Zn3CS (space group P3m1) by DFT-PBEsol → volume of the unit cell (5 atoms) 68.97 Å³
Na3As-type Rb3Sb by DFT (LDA) → conventional cell volume 354.7 Å³, number of formula units Z 2
B4O3N2 (space group Fdd2) by DFT-r2SCAN → cell volume (Z = 8) 718.6 Å³
BiSbTe3 (space group R3m) by DFT-r2SCAN → unit cell volume (hexagonal axes) 498.5 Å³, number of atoms in the cell 15
Li2Sm2CuAs3 (space group P63mc) by DFT-r2SCAN → unit cell volume 333.3 Å³, number of atoms in the cell 16
PbY5Te4 (space group I4/m) by DFT-r2SCAN → unit cell volume (20 atoms) 595.6 Å³
K2LaBiS4 (space group P2/m) by DFT-HSE06 → volume of the unit cell 225.4 Å³, number of atoms in the cell 8
In2ThBr6 (space group C2/c) by r²SCAN+rVV10 → conventional cell volume (Z = 4) 1139 Å³